{"compound": "Cl4 Cs2 I2 Ir1", "space_group": "I4/mmm", "method": "r²SCAN+rVV10", "states at the Fermi level [per eV per atom]": 0.51}
{"compound": "SrLa7", "space_group": "Immm", "method": "r2SCAN", "nearest neighbours (La–La) [Å]": 3.61, "nearest neighbours (Sr–Sr) [Å]": 3.80}
{"compound": "F6 Ga1 Li1 Pb1", "space_group": "P312", "method": "HSE06", "calculated band gap [eV]": 6.46}
{"compound": "layered perovskite lanthanum dititanate", "space_group": "P21", "system": "titanium-site molybdenum (MoTi)", "method": "r²SCAN, against HSE06's band edges", "defect's donor level, below the conduction-band bottom [eV]": 1.15, "defect's acceptor level, above the valence-band top [eV]": 3.57, "defect's deepest level, from the nearer band edge [eV]": 1.55}
{"compound": "Pt (110) grown on Bi2O2S (021)", "method": "r²SCAN+rVV10", "remark": "this method failed a lab check: work of separation", "work of separation [J/m²]": 1.66}
{"compound": "Cr1 O6 Te1 Y1", "space_group": "P-31c", "system": "evaluated at temperature T = 600 K", "method": "r²SCAN+U", "lattice thermal conductivity within one 100 nm grain (a) [W/(m K)]": 5.1, "lattice thermal conductivity within one 100 nm grain (b) [W/(m K)]": 5.1, "lattice thermal conductivity within one 100 nm grain (c) [W/(m K)]": 3.5}
{"compound": "Ca1 Co2 O14 P4", "space_group": "P1", "method": "r²SCAN+U", "field gradient Vzz (Ca) [×10²¹ V/m²]": -2.98, "field gradient's asymmetry (Ca)": 0.97, "quadrupole coupling size (Ca) [MHz]": 2.94, "highest NQR line (Ca) [MHz]": 0.565}
{"compound": "Rh2PdSi", "space_group": "P4/mmm", "method": "r2SCAN", "nearest neighbours (Rh–Si) [Å]": 2.44, "nearest neighbours (Pd–Pd) [Å]": 2.82}